DFT results

Q: What does DFT (r2SCAN) give for Si3Ge2Sn [I-4m2]?
A: The unit-cell volume is 276.9 Å³ and the number of formula units Z is 2.

Task: estimate the r²SCAN+rVV10 result for tetragonal GeAs₂Te₄ [P4₂/m, no. 84].
Answer: unit-cell volume (14 atoms) 483.0 Å³

Task: estimate the DFT (PBEsol) result for tetragonal Zr₄CuAs [P4/mcc, no. 124].
Answer: unit cell volume 226.6 Å³ and number of formula units Z 2

Q: What does r²SCAN+D3(BJ) give for orthorhombic CuO₂F [C222₁, no. 20]?
A: The unit-cell volume is 163.8 Å³, the number of atoms in the cell is 16 and the volume per atom is 10.24 Å³.